Simulation summary

Q: What does r²SCAN+rVV10 give for amorphous Sb–Te (26 at.% Sb and 74 at.% Te) (remark: a learned potential made the glass; its conductivities tend to be high)?
A: The Cahill-Pohl minimum thermal conductivity at 300 K is 0.24 W/(m K), the Cahill-Pohl minimum thermal conductivity at high temperature is 0.24 W/(m K), the longitudinal speed of sound is 2.25 km/s and the transverse speed of sound is 1.19 km/s.